DFT results

Task: estimate the LDA result for hexagonal MgGe2 (P6/mmm).
Answer: volume of the unit cell (Z = 1) 56.05 Å³ and volume per atom 18.68 Å³

Task: estimate the GGA-PBEsol result for GaB5N3P3 (Cm).
Answer: volume of the unit cell (Z = 2) 233.5 Å³

Q: What does GGA-PBEsol give for Lu2Zr2O7 pyrochlore?
A: The volume of the unit cell (88 atoms) is 1106 Å³.

Task: estimate the GGA-PBE result for tetragonal RuFe2Co (P4/mmm).
Answer: volume of the unit cell (4 atoms) 49.43 Å³ and volume per atom 12.36 Å³

Q: What does PBE+U give for Mg17Gd2Tc4 (I-42m)?
A: The volume of the unit cell is 1029 Å³ and the number of atoms in the cell is 46.

Task: estimate the HSE result for trigonal Ba3TiZr2O9 (P-3m1).
Answer: volume of the unit cell 209.4 Å³, number of formula units Z 1 and volume per atom 13.96 Å³

Q: What does MACE-MPA-0 (machine-learned potential) give for trigonal Cs2TiF6 (P-3m1)?
A: The volume of the unit cell (9 atoms) is 181.1 Å³.

Q: What does r²SCAN give for cubic CaMgAg2 (Fm-3m)?
A: The volume of the unit cell (Z = 4) is 346.6 Å³.

Task: estimate the SevenNet-0+D3(BJ) (machine-learned potential) result for Ag2Bi2O2SSe (P4mm).
Answer: volume of the unit cell 145.0 Å³ and number of atoms in the cell 8

Q: What does r²SCAN+rVV10 give for rhombohedral BiTe3 (R-3m)?
A: The volume of the unit cell (hexagonal axes, 24 atoms) is 825.8 Å³ and the volume per atom is 34.41 Å³.

Q: What does r²SCAN give for rhombohedral Zr5C4 (R-3m)?
A: The volume of the unit cell (hexagonal axes) is 393.4 Å³ and the number of formula units Z is 3.

Task: estimate the revTPSS result for cubic PtIn2 (Fm-3m).
Answer: volume of the unit cell 257.5 Å³, number of formula units Z 4 and volume per atom 21.46 Å³